compound & space group & system & method & remark & result \\
\hline
tetragonal Br3EuSbSr2 & P4/mmm & - & HSE06 & - & calculated smallest direct band-gap energy Eg,dir 1.82 eV; calculated Eg^SOC 1.59 eV \\
amorphous ZnSnO3 & - & interstitial Cl, arithmetic mean over sites & HSE06 & this method missed its lab check; a learned potential made the glass; often inside a band & vertical (Franck–Condon) 0 → -1 transition level above the VBM 3.09 eV; 0 → -1 charge transition level below the conduction band bottom, atoms fixed in the relaxed structure of charge state 0 -0.57 eV \\
trigonal Am6Ge2MnS14 & P3 & - & r²SCAN & - & magnetization 0.93 T; P(EF) 100 % \\
orthorhombic ILaO9V2 & Pbcm & - & r²SCAN & - & EFG Vzz (La) 3.98 ×10²¹ V/m²; EFG asymmetry parameter η at the La site 0.16; absolute value of eQV_zz/h at the lanthanum nucleus 19.8 MHz; highest zero-field quadrupole resonance frequency of the La nuclei 4.24 MHz; EFG Vzz (I) -53.6 ×10²¹ V/m²; EFG asymmetry parameter η at the I site 0.10 \\
rhombohedral SSeSnZn & R3m & two-dimensional (2D) nanosheet, 3L & HSE06@PBE & doubtful & surface EA 3.8 eV \\
tetragonal Hf8Sn & I4/mmm & - & PBEsol & - & lattice parameter a 9.468 Å; unit cell dimension c 4.288 Å; ρ_calc 13.36 g/cm3; mean nearest-neighbour (NN) spacing 3.084 Å; shortest interatomic distance 3.073 Å \\
orthorhombic MoS2Se6Ti2W & Pmm2 & under biaxial strain of +1% in the (010) plane & HISS+SOC & - & calculated band gap 0.0 eV \\
monoclinic Cr2MgO6 & C2/m & - & r²SCAN+U & - & mean-field ordering temperature 106 K; Curie-Weiss temperature θCW 102 K; bandwidth of the spin-wave dispersion 90 meV; spin-wave velocity along the fastest direction 3.7 km/s; velocity of the slowest spin waves 0.33 km/s \\